Computed values

ZrCu2In (Fm-3m); WC; cell volume V 256.6 Å³; number of formula units Z 4; volume per atom 16.04 Å³
ScBiO₃ (Pnma, No. 62); PBEsol; cell volume 258.8 Å³; number of atoms in the cell 20